Computed values

Formula & Symmetry & Theory & Result \\
\hline
Au2LaZn2 & Fmmm & MACE-MPA-0 (machine-learned potential) & conventional cell volume (20 atoms) 423.5 Å³; volume per atom 21.17 Å³ \\
Co9I25Ni4PdSi13Y26 & R3 & r2SCAN & volume of the conventional unit cell (hexagonal axes) 6524 Å³; number of formula units Z 3; volume per atom 27.88 Å³ \\